Crystal; Space group; Case; Theory; Remark; Result; experiment
VO(SO4)·6H2O; P-1; -; r²SCAN+U+rVV10; -; "stiffness coefficient c11 55.4 GPa; stiffness coefficient c12 33.1 GPa; stiffness coefficient c13 23.7 GPa; stiffness coefficient c22 59.7 GPa; stiffness coefficient c23 15.4 GPa; stiffness coefficient c33 34.1 GPa"; -
Al2O3 glass; -; Al vacancy defect (Vac_Al), averaged over sites, Fermi level at top of valence band, aluminum in equilibrium with its fcc metal; r²SCAN; "the same calculation in HSE06 failed its lab check; a learned potential made the glass"; "ΔHf of the defect, charge state -1 12.28 eV; ΔHf of the defect, charge state -2 13.43 eV; ΔHf of the defect, charge state -3 14.97 eV"; -
HgSe; Pm-3n; -; r²SCAN+rVV10; -; "wavelength of the dip in reflectivity 520 nm; reflectivity at the dip 20 %"; -
LiMoP2O7; P21; -; r²SCAN+U and HSE06; signs depend on the cell's orientation; "piezoelectric stress coefficient e34 -0.11 C/m²; piezoelectric stress coefficient e36 0.00 C/m²"; -
Nb2HfTe6; P-31m; -; rVV10; -; formation energy per atom -0.47 eV atom⁻¹; -
HfK2F6; C2/c; hole-type charge carriers; HSE06+SOC; The holes are so heavy that they may hop rather than move in bands, which the calculation assumes; "max. power factor/τ (T = 300 K) 8.0 ×10¹⁰ W/(m K² s); max. power factor/τ (T = 600 K) 5.9 ×10¹⁰ W/(m K² s); max. power factor/τ (T = 900 K) 4.6 ×10¹⁰ W/(m K² s)"; -
Ni2CaH6; P6/mmm; -; r²SCAN; -; formation energy per atom -0.33 eV atom⁻¹; -
Hg3TeSe2; Cc; -; HSE06+SOC; -; "undoped Seebeck coefficient at 300 K -68 μV/K; undoped Seebeck coefficient at 600 K -60 μV/K; undoped Seebeck coefficient at 900 K -54 μV/K"; -
ordered Hf0.25Zr0.75S2; R-3m; calculated at 300 K; r²SCAN+rVV10; -; "frequency at 50% cumulative lattice thermal conductivity for 100 nm grains 57 1/cm; frequency at 90% cumulative lattice thermal conductivity for 100 nm grains 152 1/cm"; -
Sc2AlGaN4; C2/m; -; PET-MAD-S 1.6 (machine-learned potential); -; mean atomic volume 10.0 Å³ per atom; -
Zr2Co2BiSb; P-4m2; 1 + 1 superlattice; r²SCAN; doubtful; electron effective mass m* 1.57 m_0; -
RuSbAs; Pmn21; -; r²SCAN; -; formation energy per atom -0.34 eV atom⁻¹; -
SnCdPb6Se8; P2/m; under uniaxial strain of -1.5% in the [100] direction, other dimensions fixed; PET-OMAD-S (machine-learned potential); -; "ΔE vs. the undeformed cell 1.533 meV per atom; uniaxial normal stress (compression negative) -1.211 GPa"; -
Co2TlCsBr8; P-1; -; r²SCAN+U+rVV10; -; formation energy per atom -0.74 eV atom⁻¹; -
Al9WNbTi; Fmm2; -; SG4; -; density of electronic states g(E) within roughly 0.4 eV on either side of the Fermi level 0.238 states/eV per atom; -
Ag4Cu2Ca3; C2/m; -; r²SCAN; -; "optical absorption per unit volume of a small spherical particle in water between 400 and 700 nm 30 μm²/μm³; optical absorption per unit volume of a small spherical particle in water between 700 and 1350 nm 6.1 μm²/μm³"; -
B-type AlP3O9; -; -; r²SCAN shifted to the HSE06 gap; -; "threshold energy for direct absorption of 1 per micrometer 8.90 eV; calculated offset of the absorption onset above the band gap 0.97 eV; threshold energy for direct absorption of 10 per micrometer 9.72 eV; absorption coefficient at 589 nm from direct transitions 0.00 per μm; ideal solar cell efficiency for a 0.5 μm thick absorber with direct absorption only 0.0 %"; -
Mg2Cd2O5H2; P-3m1; -; r²SCAN+rVV10 shifted to the HSE06 gap; -; "refractive index for 589 nm light polarised normal to the c axis 1.95; real part of the refractive index for E ∥ c at 589 nm 1.96"; -
Ru on O-terminated diamond(110); -; -; r²SCAN; -; interfacial energy 3.17 J m⁻²; -
PbRu4Sc5; P4/mmm; (001)-oriented surface; r²SCAN; -; surface formation energy 0.87 J m⁻²; -
Nb2ZrZnO8; P2; electron carriers; r²SCAN+SOC; -; "600 K Seebeck coefficient when doped to 1e+18 carriers per cubic centimeter -795 μV/K; 600 K Seebeck coefficient when doped to 1e+19 carriers per cubic centimeter -596 μV/K; 600 K Seebeck coefficient when doped to 1e+20 carriers per cubic centimeter -399 μV/K; 600 K Seebeck coefficient when doped to 1e+21 carriers per cubic centimeter -208 μV/K"; -
BiGaAg2; R-3m; -; r²SCAN; -; ρλ figure of merit along the worst transport axis 11.7 ×10⁻¹⁶ Ω m²; -
MgCdSSe; P3m1; at 2 GPa; r²SCAN; -; relative volume change -3.345 %; -
germanium-arsenic-selenium glass (34 at.% Ge, 26 at.% As and 40 at.% Se); -; -; r²SCAN+rVV10; a learned potential made the glass; "average As Born effective charge Z* -0.03 e; average Ge Born effective charge Z* 2.09 e; average Se Born effective charge Z* -1.76 e"; -
β-Y2Si2O7; C2/m; ε_biax = -2% in the (001) plane; GGA-PBEsol; -; "lowest q = 0 optical phonon frequency ν_opt (minus sign if imaginary) 114.6 1/cm; orientationally averaged electronic relative permittivity εr,∞ 3.289; long-wavelength refractive index n∞ averaged over polarisation directions 1.813"; unstrained Y2Si2O7 (phase not stated): refractive index 1.731 (at 589 nm, least principal value)
ordered NaAl0.5Ga0.5S2; I-4; -; LDA; -; "lowest q = 0 optical phonon frequency ν_opt (minus sign if imaginary) 93.07 1/cm; orientationally averaged electronic relative permittivity εr,∞ 4.570; long-wavelength refractive index n∞ averaged over polarisation directions 2.138; linear birefringence (e-ray index minus o-ray index) -0.007"; -
KO2Cl; Cmcm; -; HSE06+BSE; -; "lowest direct exciton binding energy 3.308 eV; optical gap (lowest bright exciton) 3.763 eV"; -
In3Zn3La2; Pmmm; -; r²SCAN; -; "plasma frequency 4.03 eV; r.m.s. Fermi speed 5.51 ×10⁵ m/s; ρ·λ 18.0 ×10⁻¹⁶ Ω m²; plasma frequency along the direction where it is lowest 3.22 eV; largest intraband plasma frequency 4.80 eV; ρ0λ along the best axis 12.7 ×10⁻¹⁶ Ω m²"; -
AlYCaO4; I4mm; hole-type charge carriers; r²SCAN+SOC; -; "300 K Seebeck coefficient when doped to 1e+18 carriers per cubic centimeter 600 μV/K; 300 K Seebeck coefficient when doped to 1e+19 carriers per cubic centimeter 401 μV/K; 300 K Seebeck coefficient when doped to 1e+20 carriers per cubic centimeter 204 μV/K; 300 K Seebeck coefficient when doped to 1e+21 carriers per cubic centimeter 53 μV/K"; -
SnYCsTe3; P21/m; -; r²SCAN+rVV10; -; calculated smallest same-k valence-to-conduction gap with SOC 1.01 eV; -
TcBa2Li2O6; R-3m; -; r²SCAN; -; formation energy per atom -2.31 eV atom⁻¹; -
La2O2Se (0001) on a La2O2S (0001) substrate, fit 3; -; -; r²SCAN+rVV10 with HSE06 band edges; -; "valence-band edge of the film above that of the substrate 0.793 eV; conduction-band edge of the film above that of the substrate -0.0282 eV"; -